r²SCAN gives the (001) surface of Y2Pt (space group Pnma) (remark: on (001), next to Y) a barrier to splitting adsorbed CH4 in r2SCAN of 0.88 eV, a barrier to splitting gaseous CH4 in r2SCAN of 0.709 eV and a transition-state energy for splitting CH4 in r2SCAN of 0.71 eV.